DFT results

| formula | space group | method | result |
|---|---|---|---|
| Mo₂TaSiC₄ | P3m1 | HSE12 | unit cell volume (Z = 1) 96.36 Å³; volume per atom 12.05 Å³ |
| MgBa₃O | Pm-3m | HSE06 | unit-cell volume 175.7 Å³; number of atoms in the cell 5 |
| Cd₃Sn₃SSe₅ | P3m1 | r²SCAN | volume of the conventional unit cell (Z = 1) 385.7 Å³ |
| NaCl-type GdAs | - | HSE06 | unit cell volume 204.1 Å³; number of atoms in the cell 8 |
| Tl2WO4 | P-3m1 | r²SCAN | unit cell volume (Z = 2) 280.0 Å³ |
| AuMo₂C | P6₃/mmc | r²SCAN | unit cell volume 111.7 Å³; number of formula units Z 2 |
| YKSe₂ | P-3m1 | optB88-vdW | cell volume V (Z = 1) 117.1 Å³ |
| CoCuAl2 | Fm-3m | PBEsol | conventional cell volume 192.5 Å³; number of atoms in the cell 16 |
| AlZn₂AgTe₄ | I-42m | HSE06 | volume of the unit cell 478.5 Å³; number of formula units Z 2 |
| GeC | R-3m | PBE | cell volume (hexagonal axes) 151.5 Å³; number of atoms in the cell 12 |
| FeLiK₂F₆ | P-3m1 | SevenNet-0 (machine-learned potential) | cell volume V (Z = 1) 150.8 Å³ |
| MnFe₃Ta₂ | R-3m | MACE-MPA-0 (machine-learned potential) | unit-cell volume (hexagonal axes, 18 atoms) 234.8 Å³ |